Computed values

Compound; Symmetry; Method; V/N [Å3/atom]
YMgCd; P-62m, no. 189; r2SCAN; 25.0